First-principles data

When Ba3CaRuO6 in R-3c is calculated with r2SCAN, the energy above the hull (EAH) is 0.0 meV per atom, the cohesive energy per atom is 5.45 eV/atom and the D_calc is 6.05 g/cc.
We ran r2SCAN on YMg2CBi in P4/mmm and found that its mean imaginary part of the interband dielectric function from 800 to 2500 nm is 7.1.